Calculated properties

Within GGA-PBEsol, Na2RhO2F in P-3m1 is found to have a cell volume (6 atoms) of 67.22 Å³ and a volume per atom of 11.20 Å³. Within PET-OMat-S (machine-learned potential), ordered Ge0.75Si0.25 in P-4m2 is found to have a cell volume (4 atoms) of 91.49 Å³. Cs2BaV2O7 in R-3m was studied in r²SCAN, where its cell volume (hexagonal axes, Z = 3) equals 854.3 Å³. Sc2SeS2 in Immm was studied in r²SCAN, where its cell volume equals 228.2 Å³, its number of formula units Z equals 2 and its volume per atom equals 22.82 Å³. ThTcPO in P4/nmm was studied in r²SCAN, where its cell volume equals 131.8 Å³, its number of formula units Z equals 2 and its volume per atom equals 16.48 Å³. ThCr2Si2-type LaCo2Si2 was studied in PET-OMat-S (machine-learned potential), where its cell volume (Z = 2) equals 161.3 Å³ and its volume per atom equals 16.13 Å³. Within r2SCAN+rVV10, C10H13Cl3CoN4 in Cc is found to have a cell volume (124 atoms) of 1343 Å³ and a volume per atom of 10.83 Å³. TaP in Pnma was studied in r²SCAN, where its cell volume (Z = 4) equals 129.4 Å³. BaSi4O9 in C2 was studied in MACE-MPA-0 (machine-learned potential), where its cell volume (Z = 2) equals 329.2 Å³. CsNaO in P2_13 was studied in GGA-PBEsol, where its cell volume (Z = 4) equals 254.5 Å³. Within r²SCAN, MgCdY6Zn4 in P4/mmm is found to have a cell volume (12 atoms) of 288.5 Å³ and a volume per atom of 24.04 Å³. Within LDA, InAlAsSb in R3m is found to have a cell volume (hexagonal axes) of 338.7 Å³, a number of formula units Z of 3 and a volume per atom of 28.23 Å³.